Calculations on Mg₄Na₂Cs₂Sb₃As in I4mm, No. 107 with HISS yield a unit cell volume (24 atoms) of 794.6 Å³ and a volume per atom of 33.11 Å³.
With HSEsol, we obtain for Ca2PdPtGe6 in Amm2 a unit cell volume (20 atoms) of 385.9 Å³.
Calculations on Rh₃W in I4/mmm, No. 139 with HSEsol yield a unit cell volume (16 atoms) of 217.7 Å³.
Calculations on NiAs-type MoN in P6₃/mmc, No. 194 with DFT-PBE yield a unit cell volume of 40.64 Å³ and a number of atoms in the cell of 4.
Calculations on ZnCdMgAs₂ in I4₁/acd, No. 142 with r²SCAN+rVV10 yield a unit cell volume of 3675 Å³, a number of atoms in the cell of 160 and a volume per atom of 22.97 Å³.
With DFT-r2SCAN, we obtain for NaGeTe₂ in P-1, No. 2 a unit cell volume (Z = 6) of 801.8 Å³.
With r²SCAN+rVV10, we obtain for AgYSrSe₃ in C2/m, No. 12 a unit cell volume (24 atoms) of 619.2 Å³.
With vdW-DF-cx, we obtain for AlGaTaTi in Pmmm, No. 47 a unit cell volume (Z = 1) of 63.13 Å³.
With DFT-r2SCAN, we obtain for Ru2FeSn in Fm-3m a unit cell volume (Z = 4) of 236.5 Å³ and a volume per atom of 14.78 Å³.
With DFT-PBEsol, we obtain for Co2WSi3 in P-4m2 a unit cell volume of 79.93 Å³, a number of atoms in the cell of 6 and a volume per atom of 13.32 Å³.
Calculations on CsSn2I5 in C2/m with r²SCAN+rVV10 yield a unit cell volume of 719.7 Å³, a number of formula units Z of 2 and a volume per atom of 44.98 Å³.
Calculations on Cu₂Pd₃Li₄ in P-1, No. 2 with DFT-r2SCAN yield a unit cell volume of 118.6 Å³, a number of atoms in the cell of 9 and a volume per atom of 13.18 Å³.
With EAM (force field), we obtain for Ti2CuAl5 in P4/mmm a unit cell volume (8 atoms) of 131.0 Å³.
With PET-MAD-S 1.6 (machine-learned potential), we obtain for HfTa₂Si₂C₅ in P3m1, No. 156 a unit cell volume of 129.3 Å³ and a number of atoms in the cell of 10.
With DFT-r2SCAN, we obtain for AuAs₂ in Pbcn, No. 60 a unit cell volume (Z = 8) of 545.5 Å³.
Calculations on Sn₂Co₂VNb in Pm, No. 6 with DFT-r2SCAN yield a unit cell volume of 400.6 Å³, a number of formula units Z of 4 and a volume per atom of 16.69 Å³.
With DFT-r2SCAN, we obtain for In₃CsF₁₀ in Pmma, No. 51 a unit cell volume of 432.0 Å³ and a number of formula units Z of 2.
With DFT-r2SCAN, we obtain for Zn₅Ag₂Ni in I4/mmm, No. 139 a unit cell volume (16 atoms) of 225.2 Å³ and a volume per atom of 14.08 Å³.
Calculations on Hf2TaNbGe2 in Immm with DFT-PBEsol yield a unit cell volume of 214.2 Å³, a number of atoms in the cell of 12 and a volume per atom of 17.85 Å³.
With DFT-PBEsol, we obtain for PbZn3Se2Te2 in R3m a unit cell volume (hexagonal axes, 24 atoms) of 675.2 Å³.
With SevenNet-l3i5 (machine-learned potential), we obtain for GaAlSc₂O₆ in R3, No. 146 a unit cell volume (hexagonal axes, 30 atoms) of 319.8 Å³.
Calculations on InPdF₆ in P-1, No. 2 with DFT-PBEsol yield a unit cell volume (8 atoms) of 112.0 Å³.
Calculations on Sn₂Hf₂Sr₆Ba₂O₁₄SeS in C2, No. 5 with DFT-r2SCAN yield a unit cell volume (Z = 2) of 933.5 Å³.
With PET-OMat-S (machine-learned potential), we obtain for NiNbGe in P6₃mc, No. 186 a unit cell volume (Z = 2) of 88.35 Å³ and a volume per atom of 14.73 Å³.
With DFT-r2SCAN, we obtain for Mo₂ZrO₅ in C2/m, No. 12 a unit cell volume (96 atoms) of 1232 Å³ and a volume per atom of 12.83 Å³.
With PBE+D3(BJ), we obtain for NbSnS4 in P-6m2 a unit cell volume of 120.0 Å³ and a number of atoms in the cell of 6.
With PET-OMat-S (machine-learned potential), we obtain for MnSe₂ in Pa-3, No. 205 a unit cell volume (12 atoms) of 196.9 Å³.
Calculations on SnZrHf₂S₈ in C2/m, No. 12 with SevenNet-l3i5+D3(BJ) (machine-learned potential) yield a unit cell volume (Z = 4) of 1056 Å³.
Calculations on WMoTeS2Se in Pm with rVV10 (remark: doubtful: it relaxed to a cell whose proportions differ from the given one's by over 8%) yield a unit cell volume (12 atoms) of 256.9 Å³.
Calculations on SnCuScMg in F-43m, No. 216 with BLYP yield a unit cell volume of 324.8 Å³ and a number of formula units Z of 4.
Calculations on MoTa₂N₃ in P-62c, No. 190 with DFT (LDA) yield a unit cell volume of 130.7 Å³ and a number of atoms in the cell of 12.
With DFT-r2SCAN, we obtain for BaPoB₂O₆ in R-3, No. 148 a unit cell volume (hexagonal axes, 30 atoms) of 429.6 Å³.